| formula | space group | method | remark | net spin moment [μ_B/atom] |
|---|---|---|---|---|
| Sr2CaTeO6 | C2/m | DFT (r2SCAN) | - | 0.0 |
| K3Sb2 | C2/m, monoclinic | r2SCAN+rVV10 | - | 0.0 |
| AgCNO | Cmcm, orthorhombic | r2SCAN+D4 | - | 0.0 |
| GdMg2 | Fd-3m, cubic | DFT-PBE | - | 0.0 |
| NaNi2O4 | C2/m, monoclinic | DFT (r2SCAN) | the magnetic order is undecided | 0.0 |
| ZnAsO2F | P1 | HSE06+D3 | - | 0.0 |
| MgCuGa | Cmcm, orthorhombic | DFT (r2SCAN) | - | 0.0 |
| CuSi2P3 | Imm2, orthorhombic | hybrid DFT (HSE06) | - | 0.0 |
| P2OSF4 | P21/m, monoclinic | r2SCAN+rVV10 | - | 0.0 |
| NaThAu2Ge2 | P-3m1, trigonal | DFT-PBE | - | 0.0 |
| SiB4CP4 | R3m, rhombohedral | DFT-PBE | - | 0.0 |
| SrAcCu2Sb2 | P-3m1 | DFT (r2SCAN) | - | 0.0 |